{"formula": "Cs2PtC18H18Br6", "sg": "P-3m1", "xc": "r²SCAN+rVV10", "volume [Å³ per atom]": 12.2}
{"formula": "hexagonal Pd2Si (11-21)/trigonal La2O3 (01-11) interface", "xc": "r²SCAN+rVV10", "shortest distance across [Å]": 1.66, "interface dipole [eV]": 1.94}
{"formula": "intermetallic LaNiIrAl5", "sg": "Imm2, no. 44", "xc": "DFT (r2SCAN)", "permittivity at 633 nm (ε1)": -1.0, "permittivity at 633 nm (ε2)": 18}
{"formula": "intermetallic SrCaPd4In2", "sg": "P-6m2, no. 187", "xc": "DFT (r2SCAN)", "interband ε2 (0.5 eV)": 78, "interband ε2 (0.75 eV)": 19, "interband ε2 (1 eV)": 8.1, "interband ε2 (1.25 eV)": 4.5, "interband ε2 (1.5 eV)": 3.5, "interband ε2 (2 eV)": 7.4}
{"formula": "intermetallic BaNiAl4", "sg": "Pmma, no. 51", "xc": "DFT (r2SCAN)", "unscreened plasma energy of free electrons [eV]": 3.18, "least unscreened plasma energy over polarisations [eV]": 3.00, "lowest plasmon [eV]": 12.25, "sunlight absorbed by an opaque piece [%]": 44, "daylight through a 10 nm film [%]": 20, "width of hyperbolic range [eV]": 0.00}
{"formula": "lanthanum zinc oxide (LaZnO2)", "sg": "Amm2, no. 38", "xc": "DFT (r2SCAN)", "magnetic moment [μB per atom]": 0.00}
{"formula": "barium cobalt nickel arsenide (BaCoNiAs2)", "sg": "I-4m2, no. 119", "xc": "DFT (r2SCAN)", "states at the Fermi level per eV per atom of its element (Ba 5d)": 0.43, "states at the Fermi level per eV per atom of its element (Co 3d)": 0.99, "states at the Fermi level per eV per atom of its element (Ni 3d)": 0.68, "states at the Fermi level per eV per atom of its element (As 4s)": 0.027, "states at the Fermi level per eV per atom of its element (As 4p)": 0.42}
{"formula": "β-Al0.5In0.25Ga1.25O3/β-AlGaO3 heterojunction on β-Ga2O3(−201)", "xc": "a dielectric-dependent hybrid+SOC", "electron barrier from the first layer into the second [eV]": 0.522, "calculated first layer's gap [eV]": 5.18, "calculated second layer's gap [eV]": 6.05}
{"formula": "zinc substitution for gallium at the NiAl(001)/GaAs(001) interface", "case": "impurity sheet density 1.56×10¹⁴ cm⁻²", "xc": "DFT (r2SCAN)", "remark": "a nearly equal site gives another shift; a lone dopant may differ; an idealized interface; this method failed its lab check on Si and Ge", "electron barrier [eV]": 0.50, "hole barrier [eV]": 0.46}
{"formula": "intermetallic Ca2ZrIr4Ga3", "sg": "P-4m2, no. 115", "xc": "DFT (r2SCAN)", "field gradient Vzz (Ca) [×10²¹ V/m²]": 0.11, "field gradient's asymmetry (Ca)": 0.48, "quadrupole coupling size (Ca) [MHz]": 0.104, "highest NQR line (Ca) [MHz]": 0.022, "field gradient Vzz (Zr) [×10²¹ V/m²]": 4.88, "field gradient's asymmetry (Zr)": 0.00}
{"formula": "stannite Cu2MnSnSe4", "sg": "I-42m", "xc": "DFT (r2SCAN)", "electron effective mass [electron masses]": 0.10}
{"formula": "molybdenum iridium germanide (MoIr2Ge3)", "sg": "Pmc21, no. 26", "xc": "DFT (r2SCAN)", "field gradient Vzz (Mo) [×10²¹ V/m²]": -2.49, "quadrupole coupling size (Mo) [MHz]": 1.33, "highest NQR line (Mo) [MHz]": 0.398}
{"formula": "zinc-blende InSb (100) surface", "sg": "F-43m, no. 216", "case": "a half layer of In termination above Sb, from the bulk band edges", "xc": "r²SCAN+rVV10", "surface ionization energy [eV]": 4.49, "experiment": "InSb (F-43m): surface ionisation energy = 4.77 eV (photothreshold)"}
{"formula": "beta-NiAl", "xc": "DFT (r2SCAN)", "mean linear thermal expansion (1000 K) [ppm/K]": 12.8, "mean linear thermal expansion (1300 K) [ppm/K]": 12.9}
{"formula": "Ce2NCl2F", "sg": "Ibam, no. 72", "xc": "r²SCAN+U", "electrons per atom (filled shells, Cl 3p)": 5.5, "band centre from the valence band top (filled shells, Cl 3p) [eV]": -4.60, "electrons per atom (filled shells, F 2p)": 5.5, "band centre from the valence band top (filled shells, F 2p) [eV]": -6.81}
{"formula": "silver copper aluminum telluride (Ag2CuAlTe4)", "sg": "I-4, no. 82", "xc": "r²SCAN+rVV10", "states at Fermi level with spin-orbit coupling [per eV per atom]": 0.61}